First-principles data

Within HSE06, Li2InPO2N2 [Pmn21, #31] is found to have a volume of the unit cell (Z = 2) of 176.3 Å³ and a volume per atom of 11.02 Å³.

Within HSE06, Ba2TeO5 [P4/mmm, #123] is found to have a volume of the conventional unit cell (8 atoms) of 142.1 Å³.

Cs2AuCuTe2 [C2/m, #12] was studied in PBEsol, where its unit cell volume (Z = 2) equals 500.2 Å³ and its volume per atom equals 41.68 Å³.

Within SCAN, Cd4TeS3 [P-43m, #215] is found to have a conventional cell volume of 220.1 Å³ and a number of formula units Z of 1.